Simulation summary

The (010) surface of CsCuUSe3 in Cmcm (ending in Cs over 2 Se, from the bulk band edges) was studied in r2SCAN+rVV10, where its surface ionization potential equals 2.41 eV.